Computed values

Within r2SCAN+rVV10, orthorhombic K3WS4 (space group Pnma) is found to have a mean Bader charge (K) of 0.83 e, a mean Bader charge (W) of 1.65 e and a mean Bader charge (S) of -1.03 e.
triclinic C8H7N5O2 (space group P-1) was studied in r2SCAN+rVV10, where its mean Bader charge (C) equals 0.20 e, its mean Bader charge (H) equals 0.11 e, its mean Bader charge (O) equals -0.50 e and its mean Bader charge (N) equals -0.27 e.
Within r2SCAN+rVV10, NaGaPo2 (space group I4/mcm) is found to have a mean Bader charge (Na) of 0.85 e, a mean Bader charge (Ga) of 0.51 e and a mean Bader charge (Po) of -0.68 e.
Within r2SCAN+U, Ba3Fe2RhO9 (space group P-3m1) is found to have a mean Bader charge (Ba) of 1.60 e, a mean Bader charge (Fe) of 1.88 e, a mean Bader charge (Rh) of 1.91 e and a mean Bader charge (O) of -1.16 e.
monoclinic Sr4Au5Ge2 (space group P2/m) was studied in r²SCAN, where its mean Bader charge (Sr) equals 1.42 e, its mean Bader charge (Au) equals -0.90 e and its mean Bader charge (Ge) equals -0.58 e.
Within r²SCAN, orthorhombic Zn3Ti2O7 (space group Cmc21) is found to have a mean Bader charge (Zn) of 1.36 e, a mean Bader charge (Ti) of 2.35 e and a mean Bader charge (O) of -1.25 e.
Mn2VSe4 (space group C2/m) was studied in r²SCAN, where its mean Bader charge (Mn) equals 1.18 e, its mean Bader charge (V) equals 1.34 e and its mean Bader charge (Se) equals -0.93 e.
monoclinic TaRh2 (space group C2/m) was studied in r²SCAN, where its mean Bader charge (Ta) equals 1.50 e and its mean Bader charge (Rh) equals -0.75 e.
Within r²SCAN, tetragonal ScHf5Si4 (space group P4/m) is found to have a mean Bader charge (Sc) of 1.38 e, a mean Bader charge (Hf) of 1.12 e and a mean Bader charge (Si) of -1.74 e.
Ag2HgSnS4 (space group Pmn21) was studied in r2SCAN+rVV10, where its mean Bader charge (Ag) equals 0.44 e, its mean Bader charge (Hg) equals 0.60 e, its mean Bader charge (Sn) equals 1.58 e and its mean Bader charge (S) equals -0.76 e.
BaLa2Te3 (space group P-3m1) was studied in r2SCAN+rVV10, where its mean Bader charge (Ba) equals 1.32 e, its mean Bader charge (La) equals 1.53 e and its mean Bader charge (Te) equals -1.46 e.
tetragonal V2CrNi (space group P4/mmm) was studied in r²SCAN, where its mean Bader charge (V) equals 0.72 e, its mean Bader charge (Cr) equals -0.29 e and its mean Bader charge (Ni) equals -1.16 e.
Pt3AgB (space group P-6m2) was studied in r²SCAN, where its mean Bader charge (Pt) equals -0.30 e, its mean Bader charge (Ag) equals 0.38 e and its mean Bader charge (B) equals 0.54 e.
orthorhombic Y11Mg9Cu4 (space group Cmmm) was studied in r²SCAN, where its mean Bader charge (Y) equals 1.17 e and its mean Bader charge (Cu) equals -2.59 e.
orthorhombic Cu2Ag3Au2 (space group Cmmm) was studied in r²SCAN, where its mean Bader charge (Cu) equals 0.27 e, its mean Bader charge (Ag) equals 0.07 e and its mean Bader charge (Au) equals -0.38 e.
Within r²SCAN, BaSrBiSbO6 (space group P-1) is found to have a mean Bader charge (Ba) of 1.58 e, a mean Bader charge (Sr) of 1.64 e, a mean Bader charge (Bi) of 1.97 e, a mean Bader charge (Sb) of 3.00 e and a mean Bader charge (O) of -1.37 e.
Within r²SCAN, orthorhombic La3Ni3Ga2 (space group Cmcm) is found to have a mean Bader charge (La) of 1.15 e, a mean Bader charge (Ni) of -0.93 e and a mean Bader charge (Ga) of -0.34 e.
Sc4Zn2GaAl (space group R-3m) was studied in r²SCAN, where its mean Bader charge (Sc) equals 1.39 e, its mean Bader charge (Zn) equals -1.22 e, its mean Bader charge (Ga) equals -1.77 e and its mean Bader charge (Al) equals -1.34 e.
tetragonal La5Sn2OSe (space group P4/mmm) was studied in r2SCAN+rVV10, where its mean Bader charge (La) equals 1.37 e, its mean Bader charge (Sn) equals -1.93 e, its mean Bader charge (O) equals -1.42 e and its mean Bader charge (Se) equals -1.54 e.
enargite-type Cu3SbS4 was studied in r²SCAN, where its mean Bader charge (Cu) equals 0.56 e, its mean Bader charge (Sb) equals 1.45 e and its mean Bader charge (S) equals -0.78 e.
Within r²SCAN, orthorhombic Zr2Rh5Ir (space group Pbam) is found to have a mean Bader charge (Zr) of 1.77 e, a mean Bader charge (Rh) of -0.54 e and a mean Bader charge (Ir) of -0.82 e.
monoclinic Li3Y2ScS6 (space group C2/m) was studied in r²SCAN, where its mean Bader charge (Li) equals 0.91 e, its mean Bader charge (Y) equals 2.02 e, its mean Bader charge (Sc) equals 1.89 e and its mean Bader charge (S) equals -1.44 e.
Within r²SCAN, tetragonal Mn3ZnGa2 (space group P4/mmm) is found to have a mean Bader charge (Mn) of 0.34 e, a mean Bader charge (Zn) of -0.32 e and a mean Bader charge (Ga) of -0.35 e.
monoclinic Pd2VTe3 (space group P21/m) was studied in r2SCAN+rVV10, where its mean Bader charge (Pd) equals -0.33 e, its mean Bader charge (V) equals 1.18 e and its mean Bader charge (Te) equals -0.18 e.